r2SCAN + spin-orbit coupling predicts that holes in tungsten telluride (WTe2) (space group R3m, rhombohedral) (remark: The undoped crystal's own electrons and holes change the coefficient by 10 μV/K or more up to 10¹⁹ per cm³ at 900 K, and the second set's often at heavier doping and lower temperature too. Those values hang on the gap, and on giving electrons and holes the same relaxation time. r2SCAN usually makes a gap too narrow. HSE06 gives these bands a gap of 0.96 eV) has a maximum power factor per unit relaxation time (PF/τ) at 300 K of 7.5 ×10¹⁰ W/(m K² s), a maximum power factor per unit relaxation time (PF/τ) at 600 K of 16 ×10¹⁰ W/(m K² s) and a maximum power factor per unit relaxation time (PF/τ) at 900 K of 27 ×10¹⁰ W/(m K² s).
r2SCAN predicts that yttrium magnesium carbide (Y4Mg2C) (space group Cmmm, orthorhombic) has a R at λ = 450 nm of 46 %, a R at λ = 550 nm of 51 %, a R at λ = 633 nm of 48 % and a R at λ = 650 nm of 49 %.
r2SCAN predicts that lanthanum tin silicide (La8Sn2Si) (space group C2/m, monoclinic) has a magnetic polarization J of 0.030 T and a DOS spin polarization at EF of 10 %.
r2SCAN predicts that Ag2ZnSiS4 (space group Pmn21, orthorhombic) ((001) in-plane biaxial strain of -1%) has a lowest optical phonon frequency at Γ (imaginary shown as negative) of 35.12 cm^-1, a mean electronic dielectric constant ε∞ of 5.857 and a directionally averaged long-wavelength refractive index of 2.420.
r2SCAN gives tantalum aluminum boride (Ta2AlB) (space group P63/mmc, hexagonal) a volume per atom of 15 Å^3/atom.
r2SCAN predicts that SrZr3N4 (space group P63/mmc) has a bare intraband plasma frequency ħω_p of 4.43 eV, a minimum unscreened ħω_p over polarizations of 3.78 eV, an energy of the lowest plasmon mode of 2.21 eV, an above-plasmon transparency window width of 0.32 eV, a plasmonic FOM (−Re ε/Im ε) at 633 nm of 2.8 and a solar absorptance αs (opaque) of 41 %.
r2SCAN gives Zr2Ag2GeSiAs2 (space group P-4m2, tetragonal) an absorptive part ε2 of the interband dielectric function averaged from 800 to 2500 nm of 23.
HSE06 gives intermetallic RuNi4 (space group R-3m, rhombohedral) (remark: doubtful: the cell isn't fully relaxed) a computed bandgap of 0.0 eV.
r2SCAN predicts that thorium tantalum vanadium nitride (Th2TaVN6) (space group P21/c, monoclinic) has a distance between the nearest vanadium and nitrogen atoms of 1.97 angstrom, a distance between the nearest tantalum and nitrogen atoms of 2.06 angstrom and a distance between the nearest thorium and nitrogen atoms of 2.40 angstrom.
HSE06 gives ruthenium hafnium silicide (Ru2HfSi) (space group P4/mmm, tetragonal) a computed bandgap of 0.0 eV.
r2SCAN predicts that RbAgH2I4 (space group I222, orthorhombic) has a lowest optical phonon frequency at Γ (imaginary shown as negative) of 20.45 cm^-1, a mean electronic dielectric constant ε∞ of 3.717 and a directionally averaged long-wavelength refractive index of 1.928.
r2SCAN+rVV10 predicts that orthorhombic Ba2ZnBi2(110) on a tetragonal GeO2(110) substrate has an ideal work of separation (W_sep) of 1.12 J/m^2, a shortest film–substrate distance of 2.52 angstrom and an interface dipole of -3.67 eV.